HfZrSnS6 (space group R3) (cell parameters taken from HfTiSnS6) was studied in rVV10, where its min. optical phonon freq. at Γ (imag. as negative) equals 42.45 cm⁻¹.